First-principles data

RuPSe [P2_1/c], vacant selenium site (Va_Se), growth conditions giving the lowest defect formation energy by r2SCAN with HSE06 band edges -> formation energy with Fermi level in mid gap 2.78 eV